DFT results

crystal  space group  theory  remark  result
Li5NCl2  Immm  r2SCAN  -  mean electron effective mass 0.46 electron masses
Pb$_{3}$Ge$_{2}$Sn  I-4m2  PBEsol  without LO-TO splitting  highest zone-center phonon frequency 199 cm⁻¹